With r²SCAN, we obtain for RbKCu4Si2 in P-6m2 an E_f of -0.07 eV/atom. Calculations on Li2RhIr in P-6m2 with r²SCAN yield an E_f of -0.21 eV/atom.